{"formula": "orthorhombic In2GaP3", "sg": "#44", "xc": "PET-OMAD-S (machine-learned potential)", "cell volume (Z = 2) [Å³]": 282.3}
{"formula": "half-Heusler LiAlGe", "xc": "AM05", "cell volume (12 atoms) [Å³]": 214.7}
{"formula": "K2ZrS3", "sg": "Cmcm", "xc": "r2SCAN+rVV10", "cell volume (24 atoms) [Å³]": 681.4, "volume per atom [Å³]": 28.39}
{"formula": "pyrochlore-type La2Zr2O7", "xc": "HSE06 hybrid DFT", "cell volume [Å³]": 1254, "number of formula units Z": 8}
{"formula": "ScLu5N6", "sg": "C2/m", "xc": "SevenNet-l3i5 (machine-learned potential)", "cell volume (Z = 2) [Å³]": 315.1}
{"formula": "monoclinic Zr4N4BrClI2", "sg": "#5", "xc": "PET-OMat-S+D3(BJ) (machine-learned potential)", "cell volume [Å³]": 545.3, "number of formula units Z": 2}
{"formula": "Zr3Ti3CoSeS", "sg": "P-6", "xc": "HISS+SOC", "cell volume (Z = 1) [Å³]": 147.8, "volume per atom [Å³]": 16.43}
{"formula": "Nb2Ru6B", "sg": "Fm-3m", "xc": "r2SCAN meta-GGA", "cell volume (Z = 4) [Å³]": 493.2}